First-principles data

Ca2ZnF6 in P21/c; r²SCAN; unit cell volume (Z = 2): 247.3 Å³
AuSr$_{2}$P in Cmcm; LDA; unit cell volume (16 atoms): 457.5 Å³; volume per atom: 28.60 Å³
VAs$_{2}$ in P6$_{2}$22; revTPSS; unit cell volume: 135.3 Å³; number of formula units Z: 3; volume per atom: 15.04 Å³
Al$_{2}$NP in P$\bar{6}$m2; rev-vdW-DF2; unit cell volume: 81.19 Å³; number of atoms in the cell: 4
pyrochlore Ta$_{2}$Sn$_{2}$O$_{7}$; optB88-vdW; unit cell volume (88 atoms): 1222 Å³; volume per atom: 13.89 Å³
RhIrTi$_{4}$ in P4/mmm; HSE06; unit cell volume (Z = 1): 90.47 Å³
CuTe5 in P-3m1; rev-vdW-DF2; unit cell volume (Z = 1): 165.6 Å³
SnZrS$_{2}$Se$_{2}$ in Pm; LDA; unit cell volume: 139.7 Å³; number of atoms in the cell: 6
C4HClN2S2 in P21/c; rVV10; unit cell volume: 639.6 Å³; number of formula units Z: 4
IrPTe in Pca21; HSE06; unit cell volume (12 atoms): 220.0 Å³
CrTa$_{7}$ in R$\bar{3}$m; r²SCAN; unit cell volume (hexagonal axes): 841.0 Å³; number of formula units Z: 6
CoMoTaTi in P4mm; r²SCAN; unit cell volume: 60.44 Å³; number of atoms in the cell: 4
BaAl3Si in I4mm; PET-MAD-S 1.6 (machine-learned potential); unit cell volume (Z = 2): 222.8 Å³
InZr in Pnma; GGA-PBEsol; unit cell volume: 180.6 Å³; number of atoms in the cell: 8
IrRu in P$\bar{3}$m1; optB88-vdW; unit cell volume: 57.07 Å³; number of formula units Z: 2
CoCeF$_{6}$ in R$\bar{3}$; r²SCAN+U; unit cell volume (hexagonal axes): 379.9 Å³; number of formula units Z: 3; volume per atom: 15.83 Å³
MnLi$_{4}$F$_{7}$ in F$\bar{4}$3m; GGA-PBEsol; unit cell volume: 589.3 Å³; number of atoms in the cell: 48
Mg2Cu in Fddd; BLYP; unit cell volume: 897.1 Å³; number of formula units Z: 16
PtScP in F$\bar{4}$3m; WC; unit cell volume: 213.5 Å³; number of formula units Z: 4
1T-PdTe$_{2}$; PBE+D3; unit cell volume (3 atoms): 71.55 Å³
Ta3Co8Al in R3m; GGA-PBEsol; unit cell volume (hexagonal axes, Z = 3): 432.1 Å³
TaAlO$_{4}$ in C2/m; GGA-PBEsol; unit cell volume (24 atoms): 283.3 Å³; volume per atom: 11.80 Å³
Cu$_{2}$NiFe in I$\bar{4}$m2; EAM (force field); unit cell volume: 93.31 Å³; number of formula units Z: 2; volume per atom: 11.66 Å³
VNb$_{2}$Si$_{2}$ in P4/mbm; r²SCAN; unit cell volume (10 atoms): 149.8 Å³
Hf3ZrSe8 in C2/m; GGA-PBEsol (remark: doubtful: it relaxed to a cell whose proportions differ from the given one's by over 8%); unit cell volume (24 atoms): 611.2 Å³
SnInAg$_{6}$ in P4/mmm; LAK; unit cell volume: 165.7 Å³; number of atoms in the cell: 8; volume per atom: 20.71 Å³
zinc-blende HgSe; GGA-PBEsol; unit cell volume: 232.3 Å³; number of atoms in the cell: 8; volume per atom: 29.03 Å³
Sn$_{5}$GdP$_{4}$ in R$\bar{3}$m; r²SCAN; unit cell volume (hexagonal axes, 30 atoms): 730.8 Å³; volume per atom: 24.36 Å³
Al$_{6}$N$_{5}$P in R3; PET-OMat-S+D3(BJ) (machine-learned potential); unit cell volume (hexagonal axes): 421.5 Å³; number of formula units Z: 3
AgZn2InSe4 in P-3m1; HSEsol; unit cell volume (16 atoms): 371.0 Å³
InNaK$_{2}$F$_{6}$ in Fm$\bar{3}$m; PET-MAD-S 1.6 (machine-learned potential); unit cell volume: 620.9 Å³; number of formula units Z: 4
NaCsS in P$\bar{6}$m2; PET-OMAD-S (machine-learned potential); unit cell volume (3 atoms): 93.72 Å³